Calculated properties

Cr$_3$C(010) (Pnma)/SiC(110) (F-43m) was studied in r2SCAN+rVV10 (remark: this method failed a lab check: work of separation), where its separation work equals 5.27 J m⁻².

InIr$_2$Sr$_2$Si (No. 99) was studied in r²SCAN, where its unscreened Drude plasma frequency ħω_p equals 3.01 eV, its ħω of the lowest plasmon equals 0.65 eV, its width of the transparency window above the plasmon equals 0.00 eV, its solar energy absorption of an opaque layer equals 52 %, its daylight transmittance of a 10 nm film equals 32 % and its hyperbolic bandwidth equals 0.03 eV.

RuMnBaAs$_2$ (No. 119) was studied in r2SCAN with spin–orbit coupling, where its m$_L$(As) with spins along the c direction equals 0.002 Bohr magnetons.

Within r²SCAN, Cu$_9$SrSi$_2$ (No. 141) is found to have an abs. cross section per particle volume (small sphere in water, 400–700 nm) of 22 μm²/μm³ and an abs. cross section per particle volume (small sphere in water, 700–1350 nm) of 3.8 μm²/μm³.